First-principles data

Q: What does N12 give for ThSe<sub>2</sub>Cl<sub>2</sub> [C2/m] (remark: doubtful)?
A: The one-third of the trace of the high-frequency dielectric tensor is 4.668 and the n<sub>∞</sub> (orientational average) is 2.160.